Simulation summary

crystal, space group, functional, result
MgPd3, P63/mmc, r2SCAN+rVV10, volume of the conventional unit cell (Z = 2) 120.5 Å³
BaSrCaSiCl2, Imm2, PET-OMat-S (machine-learned potential), cell volume V 395.4 Å³; number of atoms in the cell 12; volume per atom 32.95 Å³
CrB-type SrSi, -, r2SCAN+rVV10, conventional cell volume 219.0 Å³; number of formula units Z 4
Zn2SSe, P-4m2, r2SCAN+D3(BJ), volume of the unit cell 82.61 Å³; number of atoms in the cell 4
Y3In2Al3N8, Cm, PBEsol, conventional cell volume 375.7 Å³; number of atoms in the cell 32
intermetallic W3Re, Immm, PBEsol, unit cell volume (8 atoms) 123.6 Å³; volume per atom 15.45 Å³
copper zinc oxide (CuZnO2), I-42d, SevenNet-0 (machine-learned potential), conventional cell volume (16 atoms) 193.8 Å³
TiMo3C2P2, P3m1, MACE-MPA-0 (machine-learned potential), volume of the conventional unit cell 97.25 Å³; number of atoms in the cell 8